| Formula | Symmetry | Theory | Remark | Result |
|---|---|---|---|---|
| Ti2Ga | Cmcm, No. 63 | r2SCAN | - | total spin moment per formula unit 0.00 μB |
| PrPdSn | P-62m | PBEsol+U+SOC | other calculations of this phase find no net moment | total magnetic moment 2.07 μB/formula unit |
| MnFe2Ni | I4/mmm, No. 139 | r2SCAN-L | - | total magnetic moment 5.16 μB per formula unit |
| Lu2Co2Sn | P4/mbm | r2SCAN | the magnetic order is undecided | magnetic moment 0.00 μB/formula unit |
| ScHf5Pd16Si7 | P4/mmm, No. 123 | r2SCAN | - | total magnetic moment per formula unit 0.00 μB |
| Nb3VSe8 | P-6m2, No. 187 | rVV10 | another spin order may be lower | net moment m per formula unit 1.70 μB |
| CsRb4Cl5 | Pmmn, No. 59 | r2SCAN+rVV10 | - | magnetic moment 0.00 μB/formula unit |
| CaMgGe | Pnma | r2SCAN | - | total spin moment 0.00 μB per formula unit |
| Rb2O3(ClO4) | Imm2, No. 44 | r2SCAN | the magnetic order is undecided | total magnetic moment per formula unit 1.0 μB |
| ZrNiAl | P-62m, No. 189 | PBEsol | - | magnetic moment per formula unit 0.00 μB |
| TlMn2ScSe4 | P-3m1, No. 164 | r2SCAN | - | total spin moment per formula unit 0.00 μB |
| Ba2MnNiO6 | P4/mmm, No. 123 | SCAN | another spin order may be lower | total magnetic moment 5.21 μB per formula unit |
| NaNd3MnTi3O12 | P1, No. 1 | HSE06 | 4f moments left out | net moment per formula unit 0.00 μB |
| TiAgAu | I4mm | WC | - | magnetic moment 0.38 μB per formula unit |
| Ba8Zr3Ta4O24 | I4/mmm, No. 139 | r2SCAN | - | total spin moment 0.00 μB per formula unit |
| CuMg3O4 | I4/mcm, No. 140 | r2SCAN | - | total spin moment 0.00 μB per formula unit |
| Ba3TiO5 | I4/mcm | PBE | - | magnetic moment 0.00 μB per formula unit |
| Li2ReCl6 | R-3, No. 148 | r2SCAN+rVV10 | other calculations of this phase find no net moment | magnetic moment per formula unit 3.00 μB |
| Ni3IrO6 | R3 | HSE06 | - | net magnetic moment 3.0 μB/formula unit |
| ZnCN2 | I-4m2 | r2SCAN+D4 | - | total magnetic moment 0.00 μB/formula unit |
| Cs2Pd3Se4 | Fmmm, No. 69 | r2SCAN | - | net magnetic moment 0.00 μB per formula unit |
| LiF | P42/mnm | r2SCAN | - | total spin moment 0.00 μB/formula unit |
| KSr2GdS4 | I4/mmm, No. 139 | r2SCAN | - | net magnetic moment 0.00 μB per formula unit |
| Hf2NiP2 | P6_3/mmc, No. 194 | r2SCAN | - | total spin moment 0.00 μB/formula unit |